First-principles data

CsLiFe2Se4 (space group Pma2) / r2SCAN meta-GGA / unit-cell volume: 485.8 Å³ / number of atoms in the cell: 16 / volume per atom: 30.36 Å³
Mg$_4$GeSiO$_8$ (space group F-43m, no. 216) / rigid-ion Morse (force field) / volume of the unit cell: 562.2 Å³ / number of formula units Z: 4
AgCaAsS$_4$ (space group I-4, no. 82) / r2SCAN meta-GGA / unit cell volume (14 atoms): 355.5 Å³
Ba$_4$V$_2$Se$_5$S$_3$ (space group P1, no. 1) / PET-OMat-S (machine-learned potential) / unit cell volume: 427.2 Å³ / number of formula units Z: 1 / volume per atom: 30.51 Å³
HfMoW2O10 (space group Cm) / MACE-MPA-0 (machine-learned potential) / unit cell volume: 407.6 Å³ / number of atoms in the cell: 28
BaPdBr$_5$ (space group C2/c, no. 15) / r²SCAN+rVV10 / cell volume: 813.4 Å³ / number of atoms in the cell: 28 / volume per atom: 29.05 Å³
Al$_2$PSb (space group Ima2, no. 46) / DFT (PBE) / cell volume: 807.5 Å³ / number of atoms in the cell: 32
SiGa (space group I-4m2, no. 119) / PET-OMat-S (machine-learned potential) / cell volume: 69.00 Å³ / number of atoms in the cell: 4
bcc elemental silver / DFT (PBEsol) / unit-cell volume (2 atoms): 33.55 Å³
Ti2V3N2H4 (space group I4/mmm) / DFT (PBE) / unit cell volume: 181.9 Å³ / number of formula units Z: 2 / volume per atom: 8.270 Å³
LaMn$_2$GeSi (space group I4mm, no. 107) / HSE06 hybrid DFT (remark: doubtful) / unit cell volume: 200.9 Å³ / number of atoms in the cell: 10
Na$_2$Cu$_2$Zr$_3$S$_8$ (space group C2/m, no. 12) / r2SCAN meta-GGA / cell volume V: 617.4 Å³ / number of formula units Z: 2
Ta$_2$Mo$_2$BP (space group P-6, no. 174) / r2SCAN meta-GGA / conventional cell volume (18 atoms): 248.2 Å³
LaAg$_6$Zn$_2$ (space group P4/mmm, no. 123) / r2SCAN meta-GGA / volume of the unit cell (Z = 1): 173.0 Å³
HfGeSi$_2$O$_8$ (space group P3m1, no. 156) / r2SCAN meta-GGA / unit cell volume: 246.1 Å³ / number of atoms in the cell: 12
AgBiGe$_2$O$_6$ (space group C2/c, no. 15) / r2SCAN meta-GGA / cell volume (40 atoms): 575.6 Å³
Heusler TiCo$_2$Sn / DFT-LDA / unit-cell volume: 209.6 Å³ / number of atoms in the cell: 16
fcc metallic lead / LAK / volume of the conventional unit cell (4 atoms): 141.1 Å³
Ag2HgPbS2Te2 (space group Fmm2) / r²SCAN+SOC / volume of the unit cell (32 atoms): 952.3 Å³
In$_3$B$_3$AlAs$_7$ (space group R3m, no. 160) / r2SCAN meta-GGA / unit-cell volume (hexagonal axes, 42 atoms): 888.0 Å³
Y$_3$GaAl$_2$N$_6$ (space group P3m1, no. 156) / HSE06 hybrid DFT / cell volume V (12 atoms): 171.9 Å³ / volume per atom: 14.32 Å³
LuOs3B2 (space group P6/mmm) / CHGNet 0.3.0 (machine-learned potential) / unit cell volume (6 atoms): 79.85 Å³
Ba$_7$Ta$_6$O$_{21}$ (space group P6$_3$mc, no. 186) / r2SCAN meta-GGA / unit-cell volume: 975.1 Å³ / number of atoms in the cell: 68
MgPt$_5$As (space group P4/mmm, no. 123) / r2SCAN meta-GGA / conventional cell volume: 111.1 Å³ / number of atoms in the cell: 7 / volume per atom: 15.87 Å³
CaCo$_2$PtO$_6$ (space group Cmcm, no. 63) / r2SCAN meta-GGA / cell volume: 475.2 Å³ / number of formula units Z: 4
ruthenium aluminide (space group Amm2, no. 38) / r2SCAN meta-GGA / conventional cell volume (Z = 6): 183.5 Å³ / volume per atom: 15.29 Å³
Cs2CaH2Cl2 (space group P4/mmm) / DFT-LDA / cell volume (Z = 1): 194.9 Å³
Mg$_2$Ge$_3$O$_8$ (space group C2/m, no. 12) / HSEsol / cell volume V (Z = 2): 262.6 Å³
In$_2$AgZn (space group Fm-3m, no. 225) / PET-OMAD-S (machine-learned potential) / cell volume: 323.0 Å³ / number of formula units Z: 4 / volume per atom: 20.19 Å³
VIr$_7$ (space group P-6m2, no. 187) / r2SCAN meta-GGA / cell volume V: 112.3 Å³ / number of formula units Z: 1
SrAgSbS$_3$ (space group P2$_1$/m, no. 11) / r2SCAN meta-GGA / unit cell volume (Z = 2): 291.0 Å³ / volume per atom: 24.25 Å³
Ru2IrNi (space group P2/m) / DFT (PBE) / unit-cell volume (Z = 1): 53.46 Å³